Calculated properties

| compound | space group | system | functional | remark | (+/0) charge transition level above the VBM [eV] | (+/0) charge transition level below the CBM [eV] | (0/2−) charge transition level above the VBM [eV] | (0/2−) charge transition level below the CBM [eV] | (2−/4−) charge transition level above the VBM [eV] | (2−/4−) charge transition level below the CBM [eV] |
|---|---|---|---|---|---|---|---|---|---|---|
| Ba3ThSe5S2 | Imm2, No. 44 | V_Th | HSE06 | further charges may be stable | 0.65 | 1.83 | 1.15 | 1.33 | 1.75 | 0.73 |